First-principles data

compound & symmetry & functional & result \\
\hline
Rb$_2$PbCd$_2$Se$_4$ & C2/m & WC & unit cell volume 539.3 Å³; number of atoms in the cell 18 \\
Li$_2$ZrO$_3$ (lithium zirconium oxide) & Cmmm & MACE-MPA-0 (machine-learned potential) & volume of the unit cell (Z = 2) 134.6 Å³ \\